Compound & Space group & Theory & net magnetization [Bohr magnetons per atom] \\
\hline
Li2FeO3 & R-3c & r2SCAN & 0.00 \\